{"formula": "Co2ZnB2", "sg": "Cmmm", "xc": "r2SCAN meta-GGA", "unit cell volume [Å³]": 89.90, "number of formula units Z": 2}
{"formula": "Ag4Br5Cl", "sg": "Cm, No. 8", "xc": "r2SCAN+rVV10", "conventional cell volume [Å³]": 505.4, "number of formula units Z": 2}
{"formula": "Y6Ag2Al", "sg": "Immm, No. 71", "xc": "r2SCAN meta-GGA", "cell volume [Å³]": 993.6, "number of formula units Z": 4, "volume per atom [Å³]": 27.60}
{"formula": "Cu3Au-type La3In", "xc": "GGA-PBE", "volume of the conventional unit cell (Z = 1) [Å³]": 130.8}
{"formula": "ZrGeTe4", "sg": "Cmc21, No. 36", "xc": "GGA-PBE", "cell volume V [Å³]": 772.5, "number of formula units Z": 4, "volume per atom [Å³]": 32.19}
{"formula": "Ca3SnSe4", "sg": "P4/mmm, No. 123", "xc": "AM05", "volume of the conventional unit cell [Å³]": 207.6, "number of atoms in the cell": 8}
{"formula": "AuCuSn8", "sg": "C222", "xc": "GGA-PBE", "unit-cell volume [Å³]": 510.1, "number of atoms in the cell": 20}
{"formula": "UAuSi", "sg": "P63/mmc, No. 194", "xc": "GGA-PBE", "unit cell volume (6 atoms) [Å³]": 125.0}
{"formula": "cesium borohydride", "sg": "F-43m, No. 216", "xc": "r2SCAN meta-GGA", "cell volume V [Å³]": 394.8, "number of formula units Z": 4}
{"formula": "NbSiC2", "sg": "P63mc", "xc": "PET-OMat-S (machine-learned potential)", "unit-cell volume (8 atoms) [Å³]": 99.69}
{"formula": "TlLaF6", "sg": "P4/mmm, No. 123", "xc": "optB86b-vdW", "unit cell volume [Å³]": 92.72, "number of formula units Z": 1, "volume per atom [Å³]": 11.59}
{"formula": "ScFeTe3", "sg": "Pm-3m", "xc": "DFT-LDA", "remark": "doubtful", "unit-cell volume (5 atoms) [Å³]": 121.5}
{"formula": "ordered Sn0.5Ge0.125Si0.375", "sg": "Pmm2, No. 25", "xc": "PET-OMat-S (machine-learned potential)", "unit cell volume (8 atoms) [Å³]": 226.7}
{"formula": "CsIF2", "sg": "P4/mmm, No. 123", "xc": "r2SCAN+rVV10", "conventional cell volume [Å³]": 111.9, "number of atoms in the cell": 4}
{"formula": "RuNb3CrN5", "sg": "Imm2, No. 44", "xc": "r2SCAN meta-GGA", "cell volume V [Å³]": 205.8, "number of atoms in the cell": 20, "volume per atom [Å³]": 10.29}
{"formula": "LaCo2Ni2B4", "sg": "P-4, No. 81", "xc": "GGA-PBE", "cell volume V (18 atoms) [Å³]": 196.4, "volume per atom [Å³]": 10.91}
{"formula": "YbLu2F8", "sg": "Cm, No. 8", "xc": "r2SCAN meta-GGA", "unit cell volume [Å³]": 273.5, "number of atoms in the cell": 22}
{"formula": "Th2AsN2", "sg": "P-3m1, No. 164", "xc": "r2SCAN meta-GGA", "unit cell volume [Å³]": 103.8, "number of formula units Z": 1}
{"formula": "Cs2CoMnO4", "sg": "I-4, No. 82", "xc": "r2SCAN meta-GGA", "unit cell volume [Å³]": 290.1, "number of formula units Z": 2}
{"formula": "Sr2Mg5Zn12", "sg": "R-3m, No. 166", "xc": "r2SCAN meta-GGA", "volume of the unit cell (hexagonal axes, 57 atoms) [Å³]": 1066, "volume per atom [Å³]": 18.70}
{"formula": "Ag2ZnGeS2Se2", "sg": "Fmm2", "xc": "MACE-MPA-0+D3(BJ) (machine-learned potential)", "volume of the unit cell (32 atoms) [Å³]": 733.0}
{"formula": "Sn4S5Te2Se", "sg": "Cm, No. 8", "xc": "MACE-MPA-0 (machine-learned potential)", "cell volume [Å³]": 650.6, "number of formula units Z": 2}
{"formula": "Ca2Cd2P2Te", "sg": "R-3m", "xc": "r2SCAN+rVV10", "volume of the conventional unit cell (hexagonal axes, Z = 3) [Å³]": 519.5}
{"formula": "SrPd2B2C", "sg": "I4/mmm, No. 139", "xc": "r2SCAN meta-GGA", "conventional cell volume [Å³]": 161.0, "number of atoms in the cell": 12}
{"formula": "Pb4SnS3Se2", "sg": "I4mm, No. 107", "xc": "PET-OMAD-S (machine-learned potential)", "unit cell volume (20 atoms) [Å³]": 527.8}
{"formula": "FeNi5", "sg": "P4/mmm, No. 123", "xc": "GGA-PBEsol", "unit cell volume [Å³]": 63.08, "number of formula units Z": 1, "volume per atom [Å³]": 10.51}
{"formula": "Fe8Co2Si", "sg": "C2/m", "xc": "r2SCAN meta-GGA", "cell volume [Å³]": 252.3, "number of formula units Z": 2}
{"formula": "dititanium carbide", "sg": "I41/amd, No. 141", "xc": "GGA-PBEsol", "volume of the conventional unit cell [Å³]": 156.4, "number of atoms in the cell": 12}
{"formula": "cubic GaV4S8", "xc": "r2SCAN+D4", "cell volume V (52 atoms) [Å³]": 901.2}
{"formula": "YGa", "sg": "Cmcm, No. 63", "xc": "GGA-PBEsol", "unit cell volume [Å³]": 185.3, "number of atoms in the cell": 8}
{"formula": "CaPdGa3", "sg": "Cmcm, No. 63", "xc": "r2SCAN meta-GGA", "unit-cell volume [Å³]": 379.8, "number of atoms in the cell": 20, "volume per atom [Å³]": 18.99}
{"formula": "Ta3Nb5Au2", "sg": "Amm2, No. 38", "xc": "HISS", "unit cell volume [Å³]": 353.9, "number of formula units Z": 2}